Calculated properties

We ran r2SCAN on a neutral hafnium-site vacancy in cubic ordered Hf0.75Ti0.25N in Pm-3m (Hf-rich growth conditions) and found that its unrelaxed E_form is 3.09 eV.
When tetragonal Ba-Mg-Pd-Bi compound Ba2MgPd4Bi3 in P-4m2 is calculated with r²SCAN+rVV10, the minimum Mg–Pd interatomic distance is 2.74 Å, the minimum Pd–Bi interatomic distance is 2.74 Å and the minimum Ba–Pd interatomic distance is 3.56 Å.
When rhombohedral Pd-Au-Sn compound Pd2AuSn4 in R-3m is calculated with r2SCAN (remark: metallic, and in good metals electrons carry most of the heat), the ratio of bulk modulus to shear modulus is 3.48, the compressional wave velocity is 3.68 km s⁻¹, the sound velocity vT (shear mode) is 1.68 km s⁻¹, the average sound velocity is 1.89 km s⁻¹, the Debye temperature (ΘD) is 201 K and the κ_min is 0.50 W m-1 K-1.
We ran r²SCAN+rVV10 with HSE06 band edges on cubic Co2MnSi(110)/tetragonal SnO(001) (remark: this method failed a lab check: a barrier's change between two metals on one substrate) and found that its n-SBH is -0.20 eV and its p-SBH is 0.45 eV.
We ran r2SCAN on tetragonal Ti-Pd-Cu compound Ti8PdCu3 in P4/mmm and found that its shear modulus is 60.1 GPa, its modulus of elasticity in tension is 158 GPa, its Poisson coefficient is 0.31, its density is 6.11 g/cm³, its bulk modulus B is 139 GPa and its universal anisotropy index (5G_V/GR + KV/KR − 6) is 1.1.
When D019 Fe3Ge in P63/mmc is calculated with PBEsol, the current-weighted MFP at 300 K is 8.9 nm and the current spin polarization (majority spin positive) is 55 %.
We ran r²SCAN+rVV10 on triclinic C15H9N3O2 in P-1 and found that its E_hull is 196 meV atom⁻¹, its E_coh per atom is 5.54 eV/atom and its density is 1.59 g/cm³.
When monoclinic IrSn3Ge (iridium tin germanide) in C2/m is calculated with r2SCAN, the reflectance at 450 nm is 60 %, the reflectance at 550 nm is 59 %, the reflectance at 633 nm is 60 % and the reflectance at 650 nm is 60 %.
When a lithium-on-tantalum antisite defect in beta-Li3O4Ta is calculated with HSE06, the (3+/2+) CTL above the VBM is 0.41 eV, the (3+/2+) CTL below the CBM is 5.80 eV, the (-/2-) CTL above the VBM is 2.59 eV, the (-/2-) CTL below the CBM is 3.62 eV, the (2-/4-) CTL above the VBM is 3.10 eV and the (2-/4-) CTL below the CBM is 3.11 eV.
We ran r²SCAN+U on tetragonal CaCo2O4 (calcium cobalt oxide) in I41/a and found that its shear modulus is 51 GPa and its modulus of elasticity in tension is 135 GPa.
We ran a dielectric-dependent hybrid + spin-orbit coupling on CaZr0.75Ti0.25O3/YScO3 on SrTiO3(001) (remark: this method failed a lab check: barrier for electrons) and found that its conduction band step from CaZr0.75Ti0.25O3 to YScO3 is 2.070 eV.
When orthorhombic Sc-Rh-Pt-Pd compound ScRhPtPd in Pmmm is calculated with PBEsol, the E_form is -0.82 eV/atom.
When hexagonal Mo3S4Te4W in P-6m2 (temperature: 300 K) is calculated with r²SCAN+rVV10, the median vg of heat-carrying phonons along the direction of lowest κ is 1.5 km s⁻¹ and the median heat-carrier lifetime in the least thermally conductive direction is 100 ps.
When Ba3SrNi2As2O12 in P-4m2 is calculated with PBEsol, the DOS near EF (about ±0.4 eV) is 0.672 states/eV per atom.
When cubic Rb2HgPtBr6 (rubidium mercury platinum bromide) in Fm-3m is calculated with r²SCAN+rVV10, the reflectance at 450 nm is 17 %, the reflectance at 550 nm is 19 %, the reflectance at 633 nm is 49 % and the reflectance at 650 nm is 56 %.
When conduction electrons in monoclinic Au2HfTe3 (gold hafnium telluride) in C2/m is calculated with HSE06 + spin-orbit coupling, the maximum S²σ/τ at 300 K is 21 ×10¹⁰ W/(m K² s), the maximum S²σ/τ at 600 K is 44 ×10¹⁰ W/(m K² s) and the maximum S²σ/τ at 900 K is 57 ×10¹⁰ W/(m K² s).
When the (001) face of orthorhombic Ti4GaC2 (titanium gallium carbide) in Cmcm (Ti termination above C) is calculated with r2SCAN, the work function Φ is 3.08 eV.
We ran r²SCAN+rVV10 on monoclinic O5SeU in P21/m and found that its net magnetic moment μ is 0.00 μ_B/atom.
When C9H10O2 in P21 is calculated with r²SCAN+rVV10, the occupation n_2p per C atom is 2.8, the barycentre of the filled part of the C 2p band referenced to the valence band edge Ev is -4.24 eV, the occupation n_1s per H atom is 0.7, the barycentre of the filled part of the H 1s band referenced to the valence band edge Ev is -5.20 eV, the occupation n_2p per O atom is 4.7 and the barycentre of the filled part of the O 2p band referenced to the valence band edge Ev is -4.31 eV.
We ran r²SCAN with HSE06 band edges on Mg on Cu's site in Cu2BeSnSe4 in I-4 (site 2a at 0 0 0, in the growth that favours it most) and found that its formation energy (charge +1, Fermi level at VBM) is -0.08 eV and its formation energy (charge 0, Fermi level at VBM) is 1.10 eV.
When Ca3MgMnO6 in R-3c is calculated with r²SCAN+U, the electron mass m* in the basal (ab) plane is 4.5 m_e and the c-axis electron effective mass is 5.1 m_e.
We ran r²SCAN + spin-orbit coupling on tetragonal PtCrSnO6 (platinum chromium tin oxide) in P42nm and found that its spin-only magnetisation is 0.24 T.
We ran r2SCAN on the 193Ir Mössbauer spectrum of Ca2NiIrN2 in Pmmm and found that its isomer shift (IS) at the Ir site relative to Ir metal is 1.72 mm/s.
When rhombohedral GeInSe in R-3m is calculated with r²SCAN+rVV10, the E_form is -0.43 eV/atom.